Computed values

Compound & Theory & Valence band step from SrS to PbS [eV] & Conduction band step from SrS to PbS [eV] \\
\hline
PbS (100)/SrS (100) interface & r²SCAN+rVV10 with HSE06 band edges & 1.74 & -1.23 \\